Crystal & Space group & Theory & avg. 1NN shell distance (Te site) [angstrom] \\
\hline
HfTiTe$_6$ & Pm & r2SCAN+D3(BJ) & 2.955 \\